Calculations on NV⁻ + Si(side) + Si(back) in a diamond host with lattice strain (−0.7%, +2%, +0.5%) with r2SCAN hyperfine tensor with core polarisation yield an isotropic hyperfine coupling of ¹³C at C1 of 179 MHz.